Simulation summary

r2SCAN run on hexagonal hafnium manganese gallium germanide (HfMn₆GaGe₅) [P6mm] finished: Mn spin moment magnitude (with SOC) = 2.45 Bohr magnetons
r2SCAN run on orthorhombic Fe-Ni-Pt compound Fe₃Ni₄Pt [Pmma] finished: Fe spin moment magnitude (with SOC) = 3.08 Bohr magnetons, Ni spin moment magnitude (with SOC) = 0.79 Bohr magnetons, Pt spin moment magnitude (with SOC) = 0.38 Bohr magnetons, spin contribution to the total magnetic moment with SOC = 12.08 μB per formula unit
r²SCAN+rVV10 run on K2ReBrCl6 [P1] finished: Re spin moment magnitude (with SOC) = 1.37 Bohr magnetons, Br spin moment magnitude (with SOC) = 0.26 Bohr magnetons
r²SCAN+rVV10 run on monoclinic iron tantalum selenide (FeTaSe₃) [P2₁/m] finished: Fe spin moment magnitude (with SOC) = 2.71 Bohr magnetons, Ta spin moment magnitude (with SOC) = 0.29 Bohr magnetons